{"formula": "silicon diselenide", "sg": "I4/mcm, #140", "xc": "r²SCAN+rVV10 with HSE06 band edges", "p-type doping limit above the VBM [eV]": -1.07}
{"formula": "ThK2SeS2", "sg": "C2/m, #12", "xc": "r²SCAN+rVV10 with HSE06 band edges", "p-type doping limit above the VBM [eV]": 0.86, "depth of the n-type pinning level below EC [eV]": -0.01}
{"formula": "tausonite (strontium titanate)", "xc": "r²SCAN with HSE06 band edges", "remark": "The perfect crystal gains by a distortion that a defect or a carrier set off in another calculation, so it is probably unstable at 0 K, and these numbers are for the undistorted form", "p-type doping limit above the VBM [eV]": 1.09}
{"formula": "ZnO", "sg": "F-43m", "xc": "r²SCAN with HSE06 band edges", "p-type doping limit above the VBM [eV]": -0.03, "depth of the n-type pinning level below EC [eV]": -2.06}
{"formula": "P4ON6", "sg": "Pnnm, #58", "xc": "r²SCAN with HSE06 band edges", "p-type doping limit above the VBM [eV]": 1.81, "depth of the n-type pinning level below EC [eV]": 2.60}
{"formula": "chalcopyrite cadmium tin arsenide", "xc": "r²SCAN+rVV10 with HSE06 band edges", "p-type doping limit above the VBM [eV]": -0.11, "depth of the n-type pinning level below EC [eV]": -0.80}
{"formula": "CdMg2Te3", "sg": "Cc, #9", "xc": "r²SCAN+rVV10 with HSE06 band edges", "p-type doping limit above the VBM [eV]": 0.19, "depth of the n-type pinning level below EC [eV]": 0.19}
{"formula": "magnesium aluminate spinel", "xc": "r²SCAN with HSE06 band edges", "remark": "only lower bounds", "p-type doping limit above the VBM [eV]": 2.44}
{"formula": "MgF2", "sg": "Pbcn", "xc": "r²SCAN with HSE06 band edges", "remark": "only lower bounds", "p-type doping limit above the VBM [eV]": -0.04, "depth of the n-type pinning level below EC [eV]": 0.00}
{"formula": "magnesium silicon phosphide", "sg": "Pna21, #33", "xc": "r²SCAN with HSE06 band edges", "p-type doping limit above the VBM [eV]": 0.35, "depth of the n-type pinning level below EC [eV]": 0.12}
{"formula": "ordered Mg0.25Cd0.25Zn0.5Se", "sg": "I-42m, #121", "xc": "r²SCAN+rVV10 with HSE06 band edges", "p-type doping limit above the VBM [eV]": -0.10, "depth of the n-type pinning level below EC [eV]": -0.21}
{"formula": "hexagonal delafossite copper scandium oxide", "xc": "r²SCAN with HSE06 band edges", "p-type doping limit above the VBM [eV]": -0.46, "depth of the n-type pinning level below EC [eV]": 1.79}